AuCr2SbO4 in P3, trigonal / r²SCAN+U+rVV10 / cell volume V 968.4 Å³ / number of formula units Z 9